Simulation summary

Formula & Space group & Method & Remark & Mixing energy relative to CaAl$_{2}$Ge$_{2}$ and CaSn$_{2}$Ge$_{2}$ in the P$\bar{3}$m1 structure [meV atom⁻¹] \\
\hline
CaAlSnGe$_{2}$ & Cm, no. 8 & DFT (PBEsol) & doubtful: the cell and its end members may not have kept one structure & 63.38 \\